DFT results

1. Ba4SI4 [C2/m]: r2SCAN+rVV10 conventional cell volume 751.3 Å³, number of formula units Z 2
2. 4H-Cu [P63/mmc]: MACE-MPA-0 (machine-learned potential) conventional cell volume 48.19 Å³, number of atoms in the cell 4, volume per atom 12.05 Å³
3. Ni9SiTe2 [P4mm, no. 99]: r2SCAN meta-GGA conventional cell volume 170.8 Å³, number of atoms in the cell 12
4. GaB4N4Sb [Imm2, no. 44]: DFT-LDA conventional cell volume (20 atoms) 181.7 Å³
5. InGa2AlP4 [Pm]: GGA-PBE conventional cell volume 177.5 Å³, number of atoms in the cell 8
6. cubic Co3O4: PET-OMat-S (machine-learned potential) conventional cell volume 539.0 Å³, number of formula units Z 8
7. Li2TiB4 [R-3m, no. 166]: r2SCAN meta-GGA conventional cell volume (hexagonal axes) 217.6 Å³, number of formula units Z 3, volume per atom 10.36 Å³
8. Cd2Ga3CrO8 [R-3m, no. 166]: r2SCAN+U conventional cell volume (hexagonal axes, Z = 3) 480.1 Å³
9. CaCuSi [Imm2, no. 44]: r2SCAN meta-GGA conventional cell volume 218.8 Å³, number of formula units Z 4
10. Pd2PtGa [P4/mbm, no. 127]: r2SCAN meta-GGA conventional cell volume (Z = 2) 118.3 Å³
11. ordered Sn0.5Ge0.5Te [Pmc21, no. 26]: rVV10 conventional cell volume 255.7 Å³, number of atoms in the cell 8
12. Be2GaF7 [P21]: GGA-PBE conventional cell volume (20 atoms) 265.2 Å³
13. CdIn2GeSb4 [I-42m, no. 121]: SG4 conventional cell volume 523.1 Å³, number of atoms in the cell 16
14. LaY2Au2 [P4/mbm, no. 127]: r2SCAN meta-GGA conventional cell volume 264.3 Å³, number of atoms in the cell 10
15. CaPd5AlGa [Cmcm, no. 63]: PET-OMat-S (machine-learned potential) conventional cell volume 519.9 Å³, number of atoms in the cell 32
16. Ir2PdZnB2 [Cc, no. 9]: GGA-PBE conventional cell volume 301.9 Å³, number of formula units Z 4, volume per atom 12.58 Å³
17. Ba4CaGe2Bi [I4/mcm, no. 140]: r2SCAN meta-GGA conventional cell volume 1229 Å³, number of atoms in the cell 32
18. TlBiBr4 [Cmmm, no. 65]: GGA-PBEsol conventional cell volume 465.7 Å³, number of formula units Z 2
19. Hf2WCr2Mo [C2/m, no. 12]: MACE-MPA-0 (machine-learned potential) conventional cell volume 198.9 Å³, number of formula units Z 2
20. ScSb3Te6 [P-1, no. 2]: r2SCAN+rVV10 conventional cell volume (Z = 2) 649.6 Å³
21. CuNiCoSnS4 [Pc]: r2SCAN+rVV10 conventional cell volume 301.6 Å³, number of formula units Z 2
22. olivine-type LiMgAsO4: HSE06 hybrid DFT conventional cell volume 303.2 Å³, number of atoms in the cell 28
23. ScTiRu4Al4 [Cmmm, no. 65]: r2SCAN meta-GGA conventional cell volume (Z = 2) 288.2 Å³
24. MgCdZn2O4 [Amm2]: PET-OMat-S (machine-learned potential) conventional cell volume 224.7 Å³, number of formula units Z 2, volume per atom 14.04 Å³
25. LaNiZn [P-62m]: GGA-PBEsol conventional cell volume 171.0 Å³, number of formula units Z 3, volume per atom 19.00 Å³
26. NbMnCo2 [Fm-3m, no. 225]: r2SCAN meta-GGA conventional cell volume 212.2 Å³, number of atoms in the cell 16
27. Ti3MoN2 [C2]: r2SCAN meta-GGA conventional cell volume (Z = 2) 149.7 Å³
28. Nb [Fm-3m]: GGA-PBEsol conventional cell volume 72.34 Å³, number of atoms in the cell 4
29. Y2Mo2O5 [P42/m, no. 84]: r2SCAN+U conventional cell volume 242.5 Å³, number of formula units Z 2
30. La2Y3Co2 [C2/m, no. 12]: r2SCAN meta-GGA conventional cell volume (14 atoms) 405.3 Å³
31. InFeO3 [P63/mmc, no. 194]: GGA-PBEsol conventional cell volume (10 atoms) 111.8 Å³
32. SrCaC2O6 [R-3]: GGA-PBEsol conventional cell volume (hexagonal axes, 30 atoms) 395.2 Å³